DFT results

Q: What does DFT-r2SCAN give for La3PdO6 in R-3 (at 300 K)?
A: The lattice contribution to the thermal conductivity is 5.1 W m-1 K-1, the lattice thermal conductivity without isotope scattering is 5.1 W m-1 K-1, the lattice thermal conductivity of a polycrystal with 100 nm grains is 3.1 W m-1 K-1, the phononic thermal diffusivity is 2.3 mm²/s, the constant-volume heat capacity is 2.27 MJ/(m³ K) and the specific-heat-weighted anharmonic phonon linewidth in percent of frequency is 2.2.

Task: estimate the DFT-r2SCAN result for Rb$_{3}$P$_{6}$N$_{11}$ in P4$_{1}$32 (temperature: 600 K).
Answer: lattice contribution to the thermal conductivity 1.8 W m-1 K-1, lattice thermal conductivity without isotope scattering 1.8 W m-1 K-1, lattice thermal conductivity of a polycrystal with 100 nm grains 1.6 W m-1 K-1, phononic thermal diffusivity 0.76 mm²/s, constant-volume heat capacity 2.38 MJ/(m³ K) and specific-heat-weighted anharmonic phonon linewidth in percent of frequency 1.8

Q: What does DFT-r2SCAN give for ZnGaAlO$_{4}$ in Imma (temperature: 300 K)?
A: The lattice contribution to the thermal conductivity is 24 W m-1 K-1, the lattice thermal conductivity without isotope scattering is 24 W m-1 K-1, the lattice thermal conductivity of a polycrystal with 100 nm grains is 11 W m-1 K-1, the phononic thermal diffusivity is 7.9 mm²/s, the constant-volume heat capacity is 3.01 MJ/(m³ K) and the specific-heat-weighted anharmonic phonon linewidth in percent of frequency is 1.2.

Task: estimate the r2SCAN+U result for LiVPO$_{4}$ in Cmcm (temperature: 600 K).
Answer: lattice contribution to the thermal conductivity 6.9 W m-1 K-1, lattice thermal conductivity without isotope scattering 6.9 W m-1 K-1, lattice thermal conductivity of a polycrystal with 100 nm grains 5.4 W m-1 K-1, phononic thermal diffusivity 1.9 mm²/s, constant-volume heat capacity 3.59 MJ/(m³ K) and specific-heat-weighted anharmonic phonon linewidth in percent of frequency 5.0